First-principles data

| Crystal | Symmetry | Case | Functional | Seebeck coefficient at room temperature and a carrier concentration of 1e+18 cm⁻³ [uV/K] | Seebeck coefficient at room temperature and a carrier concentration of 1e+19 cm⁻³ [uV/K] | Seebeck coefficient at room temperature and a carrier concentration of 1e+20 cm⁻³ [uV/K] | Seebeck coefficient at room temperature and a carrier concentration of 1e+21 cm⁻³ [uV/K] |
|---|---|---|---|---|---|---|---|
| SrH2Se2O6 | P-1, No. 2 | holes in the valence band | r2SCAN with spin–orbit coupling | 634 | 437 | 244 | 83 |